{"formula": "F5 Mn6 O7", "sg": "C2", "xc": "r2SCAN+U", "formation energy from the elements [eV atom⁻¹]": -2.26}
{"formula": "Au2 Bi1 Sc1 Se4", "sg": "Amm2", "xc": "PET-OMAD-S (machine-learned potential)", "formation energy from the elements [eV atom⁻¹]": -0.42}
{"formula": "Cs1 Te3 Tm1 Zn1", "sg": "Cmcm", "xc": "vdW-DF-cx", "formation energy from the elements [eV atom⁻¹]": -1.09}
{"formula": "Bi3 Cs1 Sn4", "sg": "P4/mmm", "xc": "DFT-r2SCAN", "formation energy from the elements [eV atom⁻¹]": -0.03}